First-principles data

crystal & space group & method & result \\
\hline
SrOs$_{2}$O$_{6}$ & P$\bar{3}$1m & MACE-MPA-0+D3(BJ) (machine-learned potential) & volume of the unit cell (Z = 1) 128.6 Å³; volume per atom 14.29 Å³ \\
TlInCl6 & C2 & PET-OMat-S+D3(BJ) (machine-learned potential) & volume of the unit cell 441.1 Å³; number of atoms in the cell 16 \\